DFT results

With DFT-HSE06, we obtain for a random alloy of Ge0.75Zn0.25Se (Pnma) a calculated band gap of 1.9 eV.

In the lab, U3Cu3Sn4 (I-43d) shows a band gap of 0 eV (Y3Au3Sb4 type, a metal, no gap). With DFT-r2SCAN, we obtain for intermetallic U3Cu3Sn4 (I-43d) a calculated band gap of 0.0 eV.

Calculations on sodium lutetium sulfide (NaLuS2) (R-3m) with DFT (LDA) yield a calculated band gap of 1.9 eV.

Calculations on B4PNSb2 (R3m) with DFT-PBEsol yield a calculated band gap of 0.0 eV.